First-principles data

## B2 InYb
r²SCAN results
volume of the conventional unit cell: 53.64 Å³
number of formula units Z: 1